Gd4Si2Bi in I-42d | r2SCAN | net spin moment 4.1 μ_B/atom
CoIr2Zn in P-6m2 | PBEsol | net spin moment 0.6 μ_B/atom
ThNH in F-43m | r2SCANh | net spin moment 0.0 μ_B/atom
Ni(OH)2 in P41212 | r2SCAN | net spin moment 0.0 μ_B/atom
CsFeP2O7 in P21/c | r2SCAN+U | net spin moment 0.0 μ_B/atom
Ba2CuPdO4 in Pmmm | r2SCAN | net spin moment 0.0 μ_B/atom
CaLa2PtGe2 in P21/m | r2SCAN | net spin moment 0.0 μ_B/atom
ScAlSe2Br2 in P-3m1 | r2SCAN+D4 | net spin moment 0.0 μ_B/atom
Fe2PtGe in F-43m | r2SCAN | net spin moment 1.4 μ_B/atom
Co8NbS8 in Fm-3m | PBEsol | net spin moment 0.0 μ_B/atom
Sr3NiO5 in I4/mcm | r2SCAN | net spin moment 0.4 μ_B/atom
KLiCoO2 in P21/c | r2SCAN | net spin moment 0.0 μ_B/atom
PbSnS2 in Pmc21 | r2SCAN+rVV10 | net spin moment 0.0 μ_B/atom
Cs2BeCo2Se4 in P42/nnm | r2SCAN | net spin moment 0.0 μ_B/atom
K2MgCdBr6 in Pmn21 | r2SCAN | net spin moment 0.0 μ_B/atom
Li2YSbS4 in C2 | HSE06 | net spin moment 0.0 μ_B/atom
CaBe2(BO3)2 in C2/c | r2SCAN | net spin moment 0.0 μ_B/atom
PbSiO3 in P2/c | r2SCAN | net spin moment 0.0 μ_B/atom
Bi2ClF5 in Cm | vdW-DF-cx | net spin moment 0.0 μ_B/atom
RhTe8 in P-1 | r2SCAN+rVV10 | net spin moment 0.0 μ_B/atom
KAgPtF6 in F-43m | r2SCAN | net spin moment 0.0 μ_B/atom
AuBr3 in I4/mcm | r2SCAN+rVV10 | net spin moment 0.0 μ_B/atom
ThRe2Si2C in P4/mmm | r2SCAN | net spin moment 0.0 μ_B/atom
K2ZnO2 in Ibam | r2SCAN+rVV10 | net spin moment 0.0 μ_B/atom
Li2VCoAs2 in P-4m2 | PBE | net spin moment 0.0 μ_B/atom
NiZr3S6 in R-3 | r2SCAN | net spin moment 0.0 μ_B/atom
TlPd2S3 in R-3m | r2SCAN | net spin moment 0.0 μ_B/atom
Li2CaTiO4 in I-42m | r2SCAN | net spin moment 0.0 μ_B/atom
Y2O2(CN2) in P-3m1 | PBE | net spin moment 0.0 μ_B/atom
LiMn2Cr3O8 in R3m | PBE+U (remark: the magnetic order is undecided) | net spin moment 1.2 μ_B/atom
CoRhBe2 in Fm-3m | PBEsol | net spin moment 0.1 μ_B/atom
TaNbS4 in P-3m1 | r2SCAN+rVV10 | net spin moment 0.0 μ_B/atom